Computed values

Calculations on antifluorite Na2O with r²SCAN (remark: without LO-TO splitting) yield a highest Γ-point phonon frequency of 298 cm⁻¹.
Calculations on NaTlBr3 (C2/c) with r²SCAN+rVV10 yield an atomic volume of 32 Å³/atom.